First-principles data

monoclinic Pb$_{2}$SSe$_{5}$Zn$_{4}$ in Cm / GGA-PBEsol / unit cell volume (24 atoms): 616.2 Å³